DFT results

Crystal, Space group, Method, Result
BiSb2As, "P4mm, tetragonal", r²SCAN+rVV10, unit cell volume 116.2 Å³; number of formula units Z 1; volume per atom 29.04 Å³
rhodium disulfide, "Pnnm, orthorhombic", SevenNet-l3i5 (machine-learned potential), unit cell volume (Z = 2) 99.21 Å³
mercury peroxide, "Pa-3, cubic", HSE, unit cell volume 163.8 Å³; number of formula units Z 4
ZrTiCo2P2, P-4m2, r²SCAN+rVV10, unit cell volume 85.05 Å³; number of formula units Z 1
ScTi2Ga4, "I4/mmm, tetragonal", r²SCAN, unit cell volume 234.2 Å³; number of atoms in the cell 14
Ba2ZnAl, Imm2, HSE, unit cell volume (8 atoms) 266.0 Å³
SnGe3, "R3m, rhombohedral", GGA-PBEsol, unit cell volume (hexagonal axes) 309.2 Å³; number of formula units Z 3
Pt3CuAl4, "R3, rhombohedral", GGA-PBEsol, "unit cell volume (hexagonal axes, Z = 3) 340.3 Å³; volume per atom 14.18 Å³"
Ta2Ru, "I4/mmm, tetragonal", r²SCAN, unit cell volume 98.80 Å³; number of formula units Z 2
PdAuAg2Sn6, "P2, monoclinic", r²SCAN, unit cell volume (Z = 1) 234.5 Å³
TeSe2, "P-3m1, trigonal", rev-vdW-DF2, unit cell volume 81.03 Å³; number of formula units Z 1; volume per atom 27.01 Å³
TaVP4, "C2/m, monoclinic", r²SCAN, unit cell volume 355.9 Å³; number of formula units Z 4
Hf2AlB, "P6_3/mmc, hexagonal", r²SCAN, unit cell volume (8 atoms) 143.1 Å³
InGaNAs, "Pmc2_1, orthorhombic", GGA-PBEsol, unit cell volume 148.4 Å³; number of formula units Z 2; volume per atom 18.55 Å³
Ca4RhAl3, Pmm2, SevenNet-l3i5 (machine-learned potential), unit cell volume (Z = 1) 216.2 Å³
CaHf4Zn5, "P4/mmm, tetragonal", GGA-PBEsol, unit cell volume 182.4 Å³; number of atoms in the cell 10